| Compound | Symmetry | Functional | Optical absorption per unit volume of a small spherical particle in water between 400 and 700 nm [μm²/μm³] | Optical absorption per unit volume of a small spherical particle in water between 700 and 1350 nm [μm²/μm³] |
|---|---|---|---|---|
| Mg2Ni2Zn | P4/mbm | r2SCAN | 17 | 5.4 |